First-principles data

rhombohedral aluminum carbide was studied in SCAN, where its volume of the conventional unit cell (hexagonal axes) equals 238.7 Å³ and its number of atoms in the cell equals 21.